Task: estimate the DFT-PBEsol result for Ca2LuPt7P3 (space group I-4m2).
Answer: cell length a 4.040 angstrom, cell length c 27.11 angstrom, ρ 12.86 g/cm³ and average nearest-neighbor distance 2.522 angstrom

Task: estimate the DFT-PBEsol result for Au4AgIn (space group C2/m).
Answer: longitudinal sound speed in the polycrystalline material 3.258 km s⁻¹, polycrystalline shear wave velocity 1.110 km s⁻¹ and ΘD (elastic) 144.7 K

Task: estimate the DFT-r2SCAN result for TiMo3B4 (space group Amm2).
Answer: per-atom electron population of the occupied Ti(3d) states 2.9, titanium 3d band centre (filled states only, Fermi level at zero) -2.76 eV, per-atom electron population of the occupied Mo(4d) states 5.1, molybdenum 4d band centre (filled states only, Fermi level at zero) -3.62 eV, per-atom electron population of the occupied B(2p) states 2.5 and boron 2p band centre (filled states only, Fermi level at zero) -5.02 eV

Task: estimate the r2SCAN with HSE06 band edges result for Co on Ge's site in zinc-blende GeSi (space group F-43m).
Answer: photoluminescence linewidth at 300 K for recombination of a conduction-band electron with the defect in charge state 0 0.30 eV

Q: What does r2SCAN+rVV10 give for Ta5Ge3 (space group I4/mcm)?
A: The V/N is 16.4 Å^3/atom.

Q: What does r2SCAN+rVV10 give for melt-quenched amorphous Sb19Te81 (remark: a learned potential made the glass)?
A: The mass density is 5.816 g/cm³, the modulus of elasticity in tension is 20.290 GPa, the average coordination number is 2.475, the average nearest-neighbor bond length is 2.884 angstrom and the formation energy per atom is 0.062 eV/atom.

Q: What does DFT-HSE06 give for YGeAsO6 (space group P312)?
A: The computed bandgap energy is 5.97 eV.

Q: What does r2SCAN+U give for Ca2VO3 (space group P-3m1)?
A: The G-modulus is 92.8 GPa, the modulus of elasticity in tension is 227 GPa, the Poisson's ratio is 0.22, the ρ is 4.03 g/cm³, the bulk modulus B is 137 GPa and the AU is 0.17.

Q: What does HSEsol give for TiCoPtZn (space group I-4m2)?
A: The total magnetic moment per atom is 0.00 μB per atom.

Task: estimate the DFT-r2SCAN result for Ga2AlN3 (space group Imm2).
Answer: convex hull distance ΔE_hull 13 meV atom⁻¹, E_coh 4.91 eV/atom and ρ 5.22 g/cm³

Q: What does DFT-HSE06 give for the CdZn4Se2Te3 (11-20) surface (space group R3m) (4.2 Å film)?
A: The computed direct gap Eg,dir is 3.172 eV.

Q: What does mBJ give for Au2AlAsSe4 (space group I-4)?
A: The conduction-band effective mass is 0.52 m₀.

Q: What does DFT-r2SCAN give for Ni24Pt5 (space group I-43m)?
A: The E_form is 0.01 eV/atom.

Q: What does r2SCAN+rVV10 give for melt-quenched amorphous SiO2-Al2O3-TiO2 (28.6 mol% TiO2 and 14.3 mol% Al2O3, balance SiO2) (remark: a learned potential made the glass; this method failed its lab check; its conductivities tend to be low)?
A: The Allen-Feldman thermal conductivity at 100 K is 0.449 W m⁻¹ K⁻¹, the Allen-Feldman thermal conductivity at 150 K is 0.629 W m⁻¹ K⁻¹, the Allen-Feldman thermal conductivity at 200 K is 0.756 W m⁻¹ K⁻¹, the Allen-Feldman thermal conductivity at 250 K is 0.849 W m⁻¹ K⁻¹, the Allen-Feldman thermal conductivity at 400 K is 1.01 W m⁻¹ K⁻¹ and the Allen-Feldman thermal conductivity at 500 K is 1.07 W m⁻¹ K⁻¹.

Task: estimate the PBEsol+DMFT at 600 K with J = 0.1 eV result for CdVO3 (space group Pnma) (j: 0.1, double counting: following, bands: pbesol, kelvin: 600).
Answer: share of the density of states projected onto magnetic ions at the poorer gap edge in dynamical mean-field theory (0 if there is no gap or a wide band sets it) 86 %

Task: estimate the DFT-r2SCAN result for La2MgMnO6 (space group R-3).
Answer: V/N 11.6 Å^3/atom